DFT results

Q: What does r2SCAN meta-GGA give for Sc5Co2 (C2/c)?
A: The bulk modulus is 75 GPa.

Task: estimate the vdW-DF-cx result for L12 LuPt3 (Pm-3m).
Answer: formation energy -1.1 eV per atom

Q: What does r2SCAN meta-GGA give for amorphous Ta0.36Bi0.14Te0.5O2.11 (remark: a learned potential made the glass)?
A: The static dielectric constant is 25.2.

Task: estimate the HSE06 hybrid DFT result for Na4Pm3PuS8 (R-3m) (remark: 4f levels left out).
Answer: computed band gap 2.3 eV